Simulation summary

An Ag dopant on an In site in In₀.₄O₀.₆ glass (⟨…⟩ over sites) was studied in DFT-HSE06 (remark: this method failed its lab check; a learned potential made the glass), where its effective correlation energy U (charge -1) equals 0.75 eV.